DFT results

- La3HfP4 (space group Cmmm): DFT-r2SCAN La 5d contribution to N(E<sub>F</sub>) in states per eV per La atom 0.30, La 4f contribution to N(E<sub>F</sub>) in states per eV per La atom 0.056, Hf 5d contribution to N(E<sub>F</sub>) in states per eV per Hf atom 0.42, P 3p contribution to N(E<sub>F</sub>) in states per eV per P atom 0.082